Calculated properties

Within optB88-vdW, V3Al [Cmcm, #63] is found to have a unit cell volume (Z = 4) of 221.9 Å³. NbMoPt6 [Pmm2] was studied in DFT (r2SCAN), where its volume of the unit cell (Z = 1) equals 123.4 Å³.